monoclinic Br4Cl2InTl (C2) was studied in r2SCAN+rVV10, where its cell volume (Z = 2) equals 485.6 Å³ and its volume per atom equals 30.35 Å³.

Within r2SCAN meta-GGA, monoclinic Al4As6Ga3InN2 (Cm) is found to have a cell volume of 682.8 Å³, a number of formula units Z of 2 and a volume per atom of 21.34 Å³.

Within SOGGA, monoclinic BeHgSe6Te4Zn8 (C2) is found to have a cell volume (40 atoms) of 968.2 Å³ and a volume per atom of 24.21 Å³.

tetragonal LiSbZn (P4/nmm) was studied in DFT (PBE), where its cell volume equals 126.8 Å³ and its number of atoms in the cell equals 6.

Within r2SCAN meta-GGA, cubic Pt2Y (Fd-3m) is found to have a cell volume of 447.1 Å³ and a number of atoms in the cell of 24.

tetragonal CaF4Pb (I4_1/amd) was studied in r2SCAN meta-GGA, where its cell volume (Z = 4) equals 367.7 Å³.

Within PET-OMat-S (machine-learned potential), Li2YScSe2S2 (P2/m) is found to have a cell volume (8 atoms) of 165.4 Å³.

Within r2SCAN meta-GGA, orthorhombic TiW (Cmmm) is found to have a cell volume of 64.00 Å³ and a number of atoms in the cell of 4.

Within r2SCAN+rVV10, K2GeSe3 (P-1) is found to have a cell volume (Z = 2) of 369.0 Å³.

Within SevenNet-0 (machine-learned potential), KLiSeO4 (Imm2) is found to have a cell volume (Z = 2) of 275.0 Å³ and a volume per atom of 19.64 Å³.

Within r2SCAN+rVV10, CsBaAs (Pnma) is found to have a cell volume (Z = 4) of 483.5 Å³.

Within DFT (PBE), In2Ga3BSb6 (P3m1) is found to have a cell volume of 366.0 Å³ and a number of formula units Z of 1.

GeBiSb3Te7 (P3m1) was studied in rVV10, where its cell volume equals 402.7 Å³ and its number of formula units Z equals 1.

Co3RuSi4 (R3) was studied in r2SCAN meta-GGA, where its cell volume (hexagonal axes, 24 atoms) equals 271.7 Å³.

NbW6Mo (P4/mmm) was studied in r2SCAN meta-GGA, where its cell volume (Z = 1) equals 129.0 Å³.

Within HSE06 hybrid DFT, rhombohedral CdGaSSb (R3m) is found to have a cell volume (hexagonal axes, 12 atoms) of 327.2 Å³.